Simulation summary

MEAM (force field) gives 33R-SiC (R3m) a unit cell volume (hexagonal axes) of 683.3 Å³ and a number of formula units Z of 33. HSE12s predicts that Nb₂Co₅NiAl₄ (I4/mmm) has a unit cell volume (24 atoms) of 286.7 Å³. DFT-r2SCAN predicts that Mn3Al2B4 (Immm) has a unit cell volume of 172.8 Å³, a number of atoms in the cell of 18 and a volume per atom of 9.600 Å³. DFT (LDA) predicts that PbVCO (P3m1) has a unit cell volume of 60.72 Å³, a number of atoms in the cell of 4 and a volume per atom of 15.18 Å³. r2SCAN+rVV10 predicts that SrO (P4/nmm) has a unit cell volume (4 atoms) of 65.03 Å³. r2SCAN+D3(BJ)+SOC gives Rb₂Ga₂SeTe₃ (C2) a unit cell volume of 561.8 Å³ and a number of atoms in the cell of 16. DFT-r2SCAN predicts that Bi₃As₅Te₆ (Pm) has a unit cell volume of 427.0 Å³, a number of atoms in the cell of 14 and a volume per atom of 30.50 Å³. DFT-PBE predicts that NiAs-type AlAs (P63/mmc) has a unit cell volume of 74.43 Å³ and a number of formula units Z of 2. SevenNet-0 (machine-learned potential) gives HfZrS₄ (P-4m2) a unit cell volume of 123.6 Å³ and a number of formula units Z of 1. r2SCAN+U+rVV10 predicts that CoAl(BO3)2 (R-3) has a unit cell volume (hexagonal axes) of 235.2 Å³ and a number of atoms in the cell of 30. DFT-PBEsol gives Ca2Cu2PAs (P-6m2) a unit cell volume of 111.5 Å³ and a number of formula units Z of 1. DFT-r2SCAN gives Ti₂Al₇ (Fmmm) a unit cell volume (36 atoms) of 571.9 Å³. DFT (LDA) gives Ta₄Cu₃ (P6/mmm) a unit cell volume (Z = 1) of 102.0 Å³. DFT-PBEsol predicts that NiAs-type TiAs (P63/mmc) has a unit cell volume of 68.39 Å³ and a number of formula units Z of 2. DFT-r2SCAN predicts that MnZrGeN₃ (P-1) has a unit cell volume of 569.8 Å³ and a number of formula units Z of 8. PET-OMat-S+D3(BJ) (machine-learned potential) predicts that Li₂BaTe₂ (P-3m1) has a unit cell volume of 149.9 Å³ and a number of atoms in the cell of 5.